Computed values

1. sodium molybdate (Na2MoO4) (#227), temp. 600 K: DFT (r2SCAN) median free path (heat carriers) 4.2 nm, median speed (heat carriers) 2.6 km/s, median lifetime (heat carriers) 1.5 ps
2. (010)-oriented ordered In0.5Ga1.5NAs surface (#8), 7.2 Å thick film: hybrid DFT (HSE06) (remark: doubtful: it includes the strain energy of another functional's geometry) surface energy -0.18 J/m²
3. YIr3 (#166): DFT (r2SCAN) states at the Fermi level 0.91 per eV per atom
4. Pb4MgTiNb2O12 (#25): DFT (r2SCAN) energy above hull 19 meV/atom, cohesive energy 5.59 eV/atom, density 8.03 g/cm³, formation energy with spin-orbit coupling -2.296 eV/atom
5. Cs2NbSeS2 (#12): r2SCAN+rVV10 energy above hull 32 meV/atom, cohesive energy 4.28 eV/atom, density 3.85 g/cm³
6. Co3Cu5 (#166): DFT (PBEsol) density 9.38 g/cm³, energy above competing phases 38 meV/atom, states at Fermi level 0.64 per eV per atom
7. ordered Si0.5Ge0.5O2 (#13): DD-PBE0 computed smallest direct gap 6.477 eV
8. RuAlO3 (R-3): DFT (r2SCAN) density of states within about 0.2 eV of the Fermi level 0.306 states/eV per atom, spin polarisation near the Fermi level -100 %, largest spin moment on one atom 0.879 μB
9. (11-23)-oriented Zr2Fe3Co surface (#166): DFT (r2SCAN) surface energy 2.33 J/m²
10. (001)-oriented CdSnGe2O6 surface (#15), 10.5 Å thick film: hybrid DFT (HSE06) (remark: doubtful: it includes the strain energy of another functional's geometry) surface energy 0.42 J/m²
11. AgZnVO4 (#82), Zn-on-Ag antisite: r2SCAN with HSE06 band edges (remark: further charges may be stable) zero phonon line (hole capture at charge 0) 2.84 eV, relaxation energy (hole capture at charge 0) 0.31 eV, emission peak if radiative (hole capture at charge 0) 2.53 eV, emission width at 300 K (hole capture at charge 0) 0.30 eV
12. Ti4TaC5 (#87): DFT (r2SCAN) mean Bader basin volume (Ti) 7.8 Å³, mean Bader basin volume (Ta) 10.4 Å³, mean Bader basin volume (C) 12.3 Å³